r²SCAN predicts that Zn₃V₂O₈ (Cmce) has an effective static dielectric constant seen by a point charge of 13.1.